First-principles data

alpha-TiNBr (space group Pmmn) / r2SCAN+rVV10 and r2SCAN / hole Frohlich coupling: 1.08 / hole polaron binding: 66 meV / hole polaron mass: 0.57 m_e
LiNbWO6 (space group P-42_1m) / r²SCAN / hole Frohlich coupling: 4.94 / hole polaron binding: 364 meV / mean longitudinal polar phonon: 70 meV
WSeS (space group P-3m1) / r2SCAN+rVV10 and r2SCAN / hole Frohlich coupling: 0.011 / hole polaron binding: 0.36 meV / hole polaron mass: 0.72 m_e
TbNbO4 (space group C2/c) / r²SCAN / hole Frohlich coupling: 3.79 / hole polaron binding: 266 meV / hole polaron mass: 6.6 m_e / mean longitudinal polar phonon: 66 meV